Calculated properties

BaAu₄Al₈Ge (space group P4mm)
functional: r²SCAN
electrons per atom (filled shells, Ge 4s): 1.4
band centre from the Fermi level (filled shells, Ge 4s): -8.59 eV
electrons per atom (filled shells, Ge 4p): 3.4
band centre from the Fermi level (filled shells, Ge 4p): -2.95 eV

Mg₅Au₃ (space group P6₃/mcm)
functional: r²SCAN
electrons per atom (filled shells, Au 5d): 9.8
band centre from the Fermi level (filled shells, Au 5d): -5.10 eV

RhV₃Te₈ (space group C2/m)
functional: r²SCAN+rVV10
electrons per atom (filled shells, Te 5p): 4.2
band centre from the Fermi level (filled shells, Te 5p): -2.87 eV

Na₂TbYSe₄ (space group P2/m)
functional: r²SCAN+rVV10
electrons per atom (filled shells, Tb 5d): 1.8
electrons per atom (filled shells, Y 4d): 1.8
electrons per atom (filled shells, Se 4p): 4.9
band centre from the valence band top (filled shells, Se 4p): -1.67 eV

Hf₆Ni₁₆Ge₇ (space group Fm3̄m)
functional: r²SCAN
electrons per atom (filled shells, Hf 5d): 3.1
band centre from the Fermi level (filled shells, Hf 5d): -2.71 eV
electrons per atom (filled shells, Ni 3d): 8.9
band centre from the Fermi level (filled shells, Ni 3d): -2.25 eV
electrons per atom (filled shells, Ge 4s): 1.3
band centre from the Fermi level (filled shells, Ge 4s): -10.19 eV

C₅H₇Cl₄N₂Sb (space group P2₁/c)
functional: r²SCAN+rVV10
electrons per atom (filled shells, N 2p): 3.8
band centre from the valence band top (filled shells, N 2p): -5.99 eV
electrons per atom (filled shells, H 1s): 0.6
band centre from the valence band top (filled shells, H 1s): -6.59 eV
electrons per atom (filled shells, Cl 3p): 5.5
band centre from the valence band top (filled shells, Cl 3p): -2.01 eV

Rb₄AuOBr (space group I4mm)
functional: r²SCAN+rVV10
electrons per atom (filled shells, Rb 4p): 6.0
band centre from the valence band top (filled shells, Rb 4p): -11.82 eV
electrons per atom (filled shells, Au 5d): 10
band centre from the valence band top (filled shells, Au 5d): -3.62 eV
electrons per atom (filled shells, O 2p): 5.4
band centre from the valence band top (filled shells, O 2p): -0.62 eV

Sr₂Ca₃Au₄ (space group P2₁/c)
functional: r²SCAN
electrons per atom (filled shells, Au 5d): 9.9
band centre from the Fermi level (filled shells, Au 5d): -4.81 eV

VNi5Al4 (space group P4/mmm)
functional: r²SCAN
electrons per atom (filled shells, V 3d): 3.9
band centre from the Fermi level (filled shells, V 3d): -2.12 eV
electrons per atom (filled shells, Ni 3d): 8.9
band centre from the Fermi level (filled shells, Ni 3d): -2.50 eV
electrons per atom (filled shells, Al 3p): 2.4
band centre from the Fermi level (filled shells, Al 3p): -4.56 eV

Cs₃Re₂OF₁₀ (space group I4/mmm)
functional: r²SCAN
electrons per atom (filled shells, F 2p): 5.6
band centre from the valence band top (filled shells, F 2p): -5.20 eV

Pt₂B (space group P2₁/c)
functional: r²SCAN
electrons per atom (filled shells, Pt 5d): 8.8
band centre from the Fermi level (filled shells, Pt 5d): -4.06 eV
electrons per atom (filled shells, B 2p): 2.5
band centre from the Fermi level (filled shells, B 2p): -5.73 eV

AgRe4O8F13 (space group C2)
functional: r²SCAN+rVV10
electrons per atom (filled shells, F 2p): 5.5
band centre from the valence band top (filled shells, F 2p): -3.93 eV

Ca4PdAu (space group P4/mmm)
functional: r²SCAN
electrons per atom (filled shells, Pd 4d): 9.7
band centre from the Fermi level (filled shells, Pd 4d): -3.10 eV
electrons per atom (filled shells, Au 5d): 9.9
band centre from the Fermi level (filled shells, Au 5d): -5.05 eV

BaCu₂SnGe (space group P4/nmm)
functional: r²SCAN
electrons per atom (filled shells, Sn 5p): 3.1
band centre from the Fermi level (filled shells, Sn 5p): -2.86 eV
electrons per atom (filled shells, Ge 4s): 1.7
band centre from the Fermi level (filled shells, Ge 4s): -8.34 eV
electrons per atom (filled shells, Ge 4p): 3.6
band centre from the Fermi level (filled shells, Ge 4p): -2.31 eV

FePa(PO₄)₂ (space group P1̄)
functional: r²SCAN+U
electrons per atom (filled shells, Fe 3d): 6.1
band centre from the valence band top (filled shells, Fe 3d): -4.22 eV
electrons per atom (filled shells, Pa 6d): 1.3
band centre from the valence band top (filled shells, Pa 6d): -6.27 eV
electrons per atom (filled shells, Pa 5f): 1.7
band centre from the valence band top (filled shells, Pa 5f): -1.71 eV

UI2Cl (space group Cmcm)
functional: r²SCAN+rVV10
electrons per atom (filled shells, U 6d): 1.9
electrons per atom (filled shells, U 5f): 3.2
band centre from the valence band top (filled shells, U 5f): -0.44 eV
electrons per atom (filled shells, I 5p): 5.2
band centre from the valence band top (filled shells, I 5p): -3.53 eV
electrons per atom (filled shells, Cl 3p): 5.3

C₁₇H₁₂Cl₂N₂O₂S₂ (space group P1̄)
functional: r²SCAN+rVV10
electrons per atom (filled shells, C 2p): 2.7
band centre from the valence band top (filled shells, C 2p): -5.18 eV
electrons per atom (filled shells, H 1s): 0.7
band centre from the valence band top (filled shells, H 1s): -5.91 eV
electrons per atom (filled shells, O 2p): 4.3
band centre from the valence band top (filled shells, O 2p): -4.50 eV

Rb3Tl2O4 (space group C2/c)
functional: r²SCAN
electrons per atom (filled shells, Rb 4p): 5.9
band centre from the Fermi level (filled shells, Rb 4p): -12.01 eV
electrons per atom (filled shells, Tl 6s): 1.1
band centre from the Fermi level (filled shells, Tl 6s): -6.46 eV
electrons per atom (filled shells, Tl 6p): 0.8
band centre from the Fermi level (filled shells, Tl 6p): -3.76 eV

KTlB₂Cl₈ (space group R3̄)
functional: r²SCAN+rVV10
electrons per atom (filled shells, Cl 3p): 5.3
band centre from the valence band top (filled shells, Cl 3p): -1.67 eV

Y2RuPt (space group P4/mmm)
functional: r²SCAN
electrons per atom (filled shells, Y 4d): 2.0
band centre from the Fermi level (filled shells, Y 4d): -2.52 eV
electrons per atom (filled shells, Ru 4d): 7.5
band centre from the Fermi level (filled shells, Ru 4d): -1.78 eV
electrons per atom (filled shells, Pt 5d): 9.0
band centre from the Fermi level (filled shells, Pt 5d): -3.56 eV

Sr₂GeSbAs (space group P2₁/m)
functional: r²SCAN+rVV10
electrons per atom (filled shells, Ge 4s): 1.6
band centre from the Fermi level (filled shells, Ge 4s): -8.73 eV
electrons per atom (filled shells, Ge 4p): 2.9
electrons per atom (filled shells, Sb 5s): 1.7
band centre from the Fermi level (filled shells, Sb 5s): -9.20 eV
electrons per atom (filled shells, Sb 5p): 4.0

Cs₇TaAs₄ (space group Pmn2₁)
functional: r²SCAN+rVV10
electrons per atom (filled shells, Cs 5p): 5.9
band centre from the valence band top (filled shells, Cs 5p): -9.90 eV
electrons per atom (filled shells, Ta 5d): 3.8
electrons per atom (filled shells, As 4s): 1.7
band centre from the valence band top (filled shells, As 4s): -9.31 eV
electrons per atom (filled shells, As 4p): 4.5

Sr₃Ga₂Ge₃ (space group Cmcm)
functional: r²SCAN
electrons per atom (filled shells, Ga 4s): 1.2
band centre from the Fermi level (filled shells, Ga 4s): -6.92 eV
electrons per atom (filled shells, Ga 4p): 2.3
band centre from the Fermi level (filled shells, Ga 4p): -3.74 eV
electrons per atom (filled shells, Ge 4s): 1.5
band centre from the Fermi level (filled shells, Ge 4s): -8.25 eV

Ca₃Co₂Ga₃ (space group C2/m)
functional: r²SCAN
electrons per atom (filled shells, Co 3d): 8.0
band centre from the Fermi level (filled shells, Co 3d): -2.00 eV
electrons per atom (filled shells, Ga 4s): 1.5
band centre from the Fermi level (filled shells, Ga 4s): -6.10 eV
electrons per atom (filled shells, Ga 4p): 2.7
band centre from the Fermi level (filled shells, Ga 4p): -1.91 eV